Simulation summary

H6 Na2 Pd1 (P4$_{2}$/mnm) was studied in r²SCAN, where its density equals 2.48 g/cm³, its energy above competing phases equals 108 meV/atom and its cohesive energy equals 2.39 eV/atom. Within r²SCAN, the (0001) surface of LaPtP (P63/mmc) is found to have a surface energy of 1.5 J/m². K2NiPdF6 (Fm-3m) was studied in PBE, where its density equals 4.04 g/cm³, its energy above competing phases equals 31 meV/atom and its cohesive energy equals 3.74 eV/atom. Ag1 I1 O4 (I$\bar{4}$2m) (+1% biaxial strain parallel to (001)) was studied in HSE06, where its calculated band gap equals 1.7 eV. Measurements on unstrained Ag1 I1 O4 (I41/a) find a band gap of 1.69 eV (direct).